Calculated properties

| Formula | Symmetry | System | Theory | Surface electron affinity [eV] |
|---|---|---|---|---|
| LiMgH3 | R-3 | (11-20) surface, 5.0 Å film | HSE06 | 1.7 |
| palladium phosphide (PdP2) | C2/c | (110) facet, terminated by a half-occupied layer of Pd over P, from the bulk band edges | HSE06 | 4.2 |
| Ti(AsO4)F | C2/c | (111) surface, ending in O over F and AsO, from the bulk band edges | r²SCAN | 6.5 |
| Rb-In compound Rb2In3 | I4/mmm | (101) facet, terminated by Rb over In, from the bulk band edges | r²SCAN | 1.9 |